r2SCAN+U run on BaFe3Mn3O11 in Cmcm, #63 finished: EFG tensor eigenvalue V_zz for Ba = -9.21 ×10²¹ V/m², electric field gradient asymmetry η at the barium nucleus = 0.09, magnitude of e²qQ/h at the Ba site = 52.6 MHz, position of the highest-frequency peak in the barium NQR spectrum = 26.3 MHz
r2SCAN meta-GGA run on Rh3Sc2Sn in P-3m1, #164 finished: EFG tensor eigenvalue V_zz for Sn = -0.63 ×10²¹ V/m², electric field gradient asymmetry η at the tin nucleus = 0.00
r2SCAN meta-GGA run on Nb2BS in P63/mmc finished: EFG tensor eigenvalue V_zz for Nb = 1.29 ×10²¹ V/m², electric field gradient asymmetry η at the niobium nucleus = 0.00, magnitude of e²qQ/h at the Nb site = 10.0 MHz, position of the highest-frequency peak in the niobium NQR spectrum = 1.67 MHz, EFG tensor eigenvalue V_zz for B = 0.24 ×10²¹ V/m², electric field gradient asymmetry η at the boron nucleus = 0.00
r2SCAN meta-GGA run on B2K2O6Pb in R-3m, #166 finished: EFG tensor eigenvalue V_zz for K = 1.71 ×10²¹ V/m², electric field gradient asymmetry η at the potassium nucleus = 0.00, magnitude of e²qQ/h at the K site = 2.49 MHz, position of the highest-frequency peak in the potassium NQR spectrum = 1.24 MHz, EFG tensor eigenvalue V_zz for Pb = 1.77 ×10²¹ V/m², electric field gradient asymmetry η at the lead nucleus = 0.00
r2SCAN meta-GGA run on Pd4Sc3Zn4 in Immm, #71 finished: EFG tensor eigenvalue V_zz for Zn = -2.99 ×10²¹ V/m², electric field gradient asymmetry η at the zinc nucleus = 0.68, magnitude of e²qQ/h at the Zn site = 8.83 MHz, position of the highest-frequency peak in the zinc NQR spectrum = 2.46 MHz
r2SCAN meta-GGA run on Ir6ScW in P4/mmm, #123 finished: EFG tensor eigenvalue V_zz for Sc = -0.12 ×10²¹ V/m², electric field gradient asymmetry η at the scandium nucleus = 0.00, magnitude of e²qQ/h at the Sc site = 0.656 MHz, position of the highest-frequency peak in the scandium NQR spectrum = 0.140 MHz, EFG tensor eigenvalue V_zz for W = 1.49 ×10²¹ V/m², electric field gradient asymmetry η at the tungsten nucleus = 0.00
r2SCAN meta-GGA run on Cu2In2La in I4/mmm, #139 finished: EFG tensor eigenvalue V_zz for La = 7.69 ×10²¹ V/m², electric field gradient asymmetry η at the lanthanum nucleus = 0.00, magnitude of e²qQ/h at the La site = 38.3 MHz, position of the highest-frequency peak in the lanthanum NQR spectrum = 8.21 MHz, EFG tensor eigenvalue V_zz for Cu = -2.05 ×10²¹ V/m², electric field gradient asymmetry η at the copper nucleus = 0.00
r2SCAN+rVV10 run on Cl2Cs2F4Os in Fmmm, #69 finished: EFG tensor eigenvalue V_zz for Cs = 7.80 ×10²¹ V/m², electric field gradient asymmetry η at the cesium nucleus = 0.37, magnitude of e²qQ/h at the Cs site = 0.647 MHz, position of the highest-frequency peak in the cesium NQR spectrum = 0.137 MHz, EFG tensor eigenvalue V_zz for Cl = 16.8 ×10²¹ V/m², electric field gradient asymmetry η at the chlorine nucleus = 0.28